Calculated properties

Crystal; Symmetry; Theory; Formation energy referenced to the F-43m phases of BN and BAs [meV per atom]
B2AsN; P-4m2; HSE06; 774.9